Computed values

r2SCAN+rVV10 predicts that Ru2Pt7 (No. 162) has a volume of the conventional unit cell (9 atoms) of 132.5 Å³ and a volume per atom of 14.73 Å³.
r2SCAN+rVV10 gives Sc4Zr9S24 (P-31m) a volume of the conventional unit cell (Z = 1) of 850.6 Å³.
DFT (r2SCAN) gives Zr2Ru5GeB2 (No. 127) a volume of the conventional unit cell (20 atoms) of 265.8 Å³ and a volume per atom of 13.29 Å³.
SevenNet-l3i5 (machine-learned potential) gives calcium metaniobate (No. 123) a volume of the conventional unit cell of 126.1 Å³, a number of formula units Z of 1 and a volume per atom of 14.01 Å³.
DFT (r2SCAN) predicts that LaAu3In4 (No. 123) has a volume of the conventional unit cell of 190.7 Å³ and a number of atoms in the cell of 8.
r2SCAN+rVV10 predicts that Pd6CuNiZn4 (I4/mmm) (remark: doubtful: a missing or small moment may come from starting with too little spin, or none) has a volume of the conventional unit cell of 321.4 Å³ and a number of formula units Z of 2.
DFT-PBEsol predicts that CaMn2As2 (P-3m1) (remark: not the ground state) has a volume of the conventional unit cell of 90.36 Å³, a number of atoms in the cell of 5 and a volume per atom of 18.07 Å³.
DFT-PBE gives Pb6OTe5 (C2/m) a volume of the conventional unit cell of 795.5 Å³, a number of formula units Z of 2 and a volume per atom of 33.15 Å³.
r2SCAN+U gives CaFeSn(PO4)3 (No. 161) a volume of the conventional unit cell (hexagonal axes, Z = 6) of 1422 Å³.
MACE-MPA-0 (machine-learned potential) predicts that RhCo (No. 74) has a volume of the conventional unit cell (16 atoms) of 206.9 Å³ and a volume per atom of 12.93 Å³.
r2SCAN+rVV10 gives KAc2Te3 (No. 194) a volume of the conventional unit cell of 474.4 Å³ and a number of atoms in the cell of 12.
DFT (r2SCAN) predicts that Si3As4 (C2/m) has a volume of the conventional unit cell of 1446 Å³ and a number of formula units Z of 8.
DFT-PBEsol gives SrZn2P2 (No. 164) a volume of the conventional unit cell (5 atoms) of 99.63 Å³.
DFT (r2SCAN) predicts that EuNBr (No. 12) has a volume of the conventional unit cell (12 atoms) of 283.2 Å³ and a volume per atom of 23.60 Å³.
DFT-PBEsol predicts that SrCdSn (P63mc) has a volume of the conventional unit cell of 168.0 Å³ and a number of formula units Z of 2.
DFT-PBEsol predicts that In3GaSb3As (Pm) has a volume of the conventional unit cell of 266.0 Å³ and a number of formula units Z of 1.
DFT-PBE predicts that BiRuFe2O6 (No. 146) has a volume of the conventional unit cell (hexagonal axes, Z = 3) of 355.7 Å³.
DFT (LDA) predicts that Al4PAs3 (No. 7) has a volume of the conventional unit cell of 347.4 Å³ and a number of formula units Z of 2.
DFT-PBEsol predicts that TaW5 (No. 65) has a volume of the conventional unit cell of 191.3 Å³ and a number of atoms in the cell of 12.
DFT (r2SCAN) predicts that SrZn4Ge3 (No. 123) has a volume of the conventional unit cell (Z = 1) of 153.9 Å³.
DFT (r2SCAN) predicts that ErHgTl (P63mc) has a volume of the conventional unit cell (6 atoms) of 149.5 Å³.
r2SCAN+D3(BJ) predicts that C10H8N2O2S (No. 2) has a volume of the conventional unit cell of 460.0 Å³ and a number of atoms in the cell of 46.
r2SCAN+rVV10 gives Ba2InTiS5 (No. 36) a volume of the conventional unit cell of 900.7 Å³ and a number of atoms in the cell of 36.
PET-MAD-S 1.6 (machine-learned potential) gives Rb2Ga2Se3S (No. 1) a volume of the conventional unit cell of 250.4 Å³, a number of formula units Z of 1 and a volume per atom of 31.30 Å³.
r2SCAN+rVV10+SOC predicts that Zr2WTa3 (No. 166) has a volume of the conventional unit cell (hexagonal axes, Z = 3) of 352.2 Å³ and a volume per atom of 19.57 Å³.
r2SCAN+D4 gives AgBrF5 (P-1) a volume of the conventional unit cell (Z = 2) of 221.8 Å³.
r2SCAN+rVV10 predicts that LiTiP2S6 (No. 5) has a volume of the conventional unit cell (20 atoms) of 402.0 Å³.
DFT (r2SCAN) gives Ca2Mg5Y (No. 139) a volume of the conventional unit cell of 445.7 Å³ and a number of atoms in the cell of 16.
DFT (r2SCAN) gives Sb4SSe5 (C2/m) a volume of the conventional unit cell of 582.8 Å³ and a number of atoms in the cell of 20.
DFT-PBEsol gives CsAuHgTe2 (No. 67) a volume of the conventional unit cell (20 atoms) of 719.5 Å³ and a volume per atom of 35.97 Å³.
PBE+D3(BJ) gives ordered GaTe0.5Se0.5 (No. 164) a volume of the conventional unit cell (8 atoms) of 217.9 Å³.
HSE06+D3(BJ) gives In2Al2Te3S3 (Cm) a volume of the conventional unit cell of 524.8 Å³ and a number of atoms in the cell of 20.